DFT results

compound  symmetry  method  result
orthorhombic Mn2NiPd6  Fmmm  r²SCAN with spin–orbit coupling  mL(Ni) with spins along the a direction 0.055 μB; Ni orbital moment for magnetization along the b axis 0.054 μB
rhombohedral LaCo2Ga  R-3m  r²SCAN with spin–orbit coupling  Co orbital magnetic moment (spin quantization axis along c) 0.058 μB; mL(Co) with spins along the a direction 0.078 μB
tetragonal CeCrZrO6  P42nm  r²SCAN with spin–orbit coupling  Ce orbital magnetic moment (spin quantization axis along c) -0.014 μB; Cr orbital magnetic moment (spin quantization axis along c) -0.034 μB; mL(Ce) with spins along the a direction -0.018 μB; mL(Cr) with spins along the a direction -0.036 μB
rhombohedral potassium chromite  R-3m  r²SCAN with spin–orbit coupling  mL(Cr) with spins along the a direction -0.023 μB